DFT results

Task: estimate the r2SCAN result for Cu3MgSr3 [Cmcm, no. 63].
Answer: energy above hull 66 meV/atom, cohesive energy 2.70 eV/atom, states at Fermi level 0.46 per eV per atom, unenhanced Sommerfeld coefficient 7.63 mJ/(mol K²) and density 4.20 g/cm³

Task: estimate the r2SCAN result for Yb7Al5Ge8 [C2/m].
Answer: energy above hull 0.0 meV/atom, cohesive energy 3.83 eV/atom, states at Fermi level 0.54 per eV per atom, unenhanced Sommerfeld coefficient 25.6 mJ/(mol K²), density 7.59 g/cm³ and formation energy with spin-orbit coupling -0.678 eV/atom

Task: estimate the r2SCAN result for InCuIrSc [F-43m, no. 216].
Answer: energy above hull 88 meV/atom, cohesive energy 4.87 eV/atom, states at Fermi level 0.56 per eV per atom, unenhanced Sommerfeld coefficient 5.24 mJ/(mol K²), density 10.42 g/cm³ and formation energy with spin-orbit coupling -0.502 eV/atom

Q: What does r2SCAN give for ZnLa5Ge3 [P63/mcm, no. 193]?
A: The energy above hull is 118 meV/atom, the cohesive energy is 4.35 eV/atom, the states at Fermi level is 0.71 per eV per atom, the unenhanced Sommerfeld coefficient is 14.94 mJ/(mol K²) and the density is 6.45 g/cm³.

Task: estimate the r²SCAN+rVV10 result for Ba2GaSb2 [Ibam].
Answer: energy above hull 63 meV/atom, cohesive energy 3.61 eV/atom, states at Fermi level 0.38 per eV per atom, unenhanced Sommerfeld coefficient 4.50 mJ/(mol K²), density 5.39 g/cm³ and formation energy with spin-orbit coupling -0.995 eV/atom

Q: What does r2SCAN give for Sr2MgPt4Sb3 [P-4m2]?
A: The energy above hull is 24 meV/atom, the cohesive energy is 4.48 eV/atom, the states at Fermi level is 0.40 per eV per atom, the unenhanced Sommerfeld coefficient is 9.5 mJ/(mol K²), the density is 9.84 g/cm³ and the formation energy with spin-orbit coupling is -0.879 eV/atom.

Q: What does r2SCAN give for YLa2O3 [P-3m1, no. 164]?
A: The energy above hull is 65 meV/atom, the cohesive energy is 6.50 eV/atom, the states at Fermi level is 0.48 per eV per atom, the unenhanced Sommerfeld coefficient is 6.84 mJ/(mol K²) and the density is 7.19 g/cm³.

Q: What does r2SCAN give for CaIrGaSn [Amm2]?
A: The energy above hull is 24 meV/atom, the cohesive energy is 4.46 eV/atom, the states at Fermi level is 0.38 per eV per atom, the unenhanced Sommerfeld coefficient is 3.64 mJ/(mol K²), the density is 8.40 g/cm³ and the formation energy with spin-orbit coupling is -0.628 eV/atom.

Q: What does r²SCAN+rVV10 give for SiSe2F5 [C2/m, no. 12]?
A: The energy above hull is 56 meV/atom, the cohesive energy is 4.19 eV/atom, the states at Fermi level is 0.11 per eV per atom, the unenhanced Sommerfeld coefficient is 2.00 mJ/(mol K²) and the density is 3.76 g/cm³.

Q: What does r2SCAN give for Cu4Pd7Mg [P-1, no. 2]?
A: The energy above hull is 39 meV/atom, the cohesive energy is 4.04 eV/atom, the states at Fermi level is 0.37 per eV per atom, the unenhanced Sommerfeld coefficient is 10.6 mJ/(mol K²) and the density is 10.14 g/cm³.

Q: What does r2SCAN give for In4CuSbS8 [R3m, no. 160]?
A: The energy above hull is 39 meV/atom, the cohesive energy is 3.45 eV/atom, the states at Fermi level is 0.018 per eV per atom, the unenhanced Sommerfeld coefficient is 0.6 mJ/(mol K²), the density is 4.72 g/cm³ and the formation energy with spin-orbit coupling is -0.611 eV/atom.

Task: estimate the r2SCAN result for Ta4SiC2P [P-6m2, no. 187].
Answer: energy above hull 45 meV/atom, cohesive energy 7.59 eV/atom, states at Fermi level 0.25 per eV per atom, unenhanced Sommerfeld coefficient 4.80 mJ/(mol K²), density 12.31 g/cm³ and formation energy with spin-orbit coupling -0.701 eV/atom

Task: estimate the r²SCAN+rVV10 result for Bi4GaBa2 [I4/mmm, no. 139].
Answer: energy above hull 152 meV/atom, cohesive energy 3.09 eV/atom, states at Fermi level 0.43 per eV per atom, unenhanced Sommerfeld coefficient 7.07 mJ/(mol K²), density 7.91 g/cm³ and formation energy with spin-orbit coupling -0.588 eV/atom

Q: What does r2SCAN give for LaYRh4 [F-43m]?
A: The energy above hull is 28 meV/atom, the cohesive energy is 5.69 eV/atom, the states at Fermi level is 0.44 per eV per atom, the unenhanced Sommerfeld coefficient is 6.30 mJ/(mol K²) and the density is 9.74 g/cm³.

Task: estimate the r2SCAN result for AgCaBa [Pmm2, no. 25].
Answer: energy above hull 64 meV/atom, cohesive energy 2.48 eV/atom, states at Fermi level 0.75 per eV per atom, unenhanced Sommerfeld coefficient 5.31 mJ/(mol K²) and density 3.86 g/cm³

Task: estimate the r2SCAN result for Ag2BaAs2 [I4/mmm, no. 139].
Answer: energy above hull 17 meV/atom, cohesive energy 3.28 eV/atom, states at Fermi level 0.31 per eV per atom, unenhanced Sommerfeld coefficient 3.65 mJ/(mol K²) and density 7.09 g/cm³